DFT (PBEsol) gives Ge2Bi2Te5 (space group Cm) a unit cell volume of 563.7 Å³ and a number of formula units Z of 2. rigid-ion Morse (force field) predicts that Al2O3 (space group R3m) has a unit-cell volume (hexagonal axes, 15 atoms) of 131.8 Å³. r2SCAN meta-GGA predicts that La3Co4Si4 (space group I-43m) has a volume of the unit cell (22 atoms) of 390.7 Å³. r2SCAN meta-GGA gives Cd2TaN3 (space group C2/m) a volume of the unit cell (Z = 4) of 301.9 Å³. DFT (PBEsol) gives In3GaP4 (space group Cm) a conventional cell volume (16 atoms) of 383.9 Å³. OFR2 gives ZrNiGa (space group P63/mmc) a unit cell volume of 93.37 Å³, a number of atoms in the cell of 6 and a volume per atom of 15.56 Å³. DFT (PBEsol) gives Nb5Mo (space group Cmmm) a unit cell volume (Z = 2) of 204.9 Å³. r2SCAN+rVV10 predicts that K2Zn3Te4 (space group Ibam) has a unit cell volume (Z = 4) of 1111 Å³. r2SCAN meta-GGA gives 6H-Ba3NiRu2O9 a unit cell volume (Z = 2) of 403.2 Å³ and a volume per atom of 13.44 Å³. r2SCAN+rVV10 gives Rb2LiGdH6 (space group Fm-3m) a unit cell volume (40 atoms) of 662.4 Å³. r2SCAN meta-GGA predicts that Mg4GaSn (space group P4/mmm) has a unit cell volume (Z = 1) of 144.5 Å³ and a volume per atom of 24.09 Å³. r2SCAN+rVV10 predicts that BaMg2AlSb3 (space group C2/m) has a conventional cell volume of 910.6 Å³ and a number of atoms in the cell of 28. DFT (PBEsol) predicts that TiNiGe2 (space group Pmn2_1) has a unit cell volume of 114.5 Å³, a number of atoms in the cell of 8 and a volume per atom of 14.31 Å³. TM gives RuAlGa (space group Fdd2) a volume of the conventional unit cell (Z = 8) of 329.5 Å³. PET-MAD-S 1.6 (machine-learned potential) predicts that KNaMgZnP2 (space group Pmm2) has a unit cell volume of 132.1 Å³ and a number of atoms in the cell of 6. DFT (PBEsol) predicts that Ga3AlN2P2 (space group Cm) has a unit cell volume of 247.8 Å³, a number of atoms in the cell of 16 and a volume per atom of 15.49 Å³.